## AlVO4 (Fd-3m)
r2SCAN results
volume: 10.9 Å³ per atom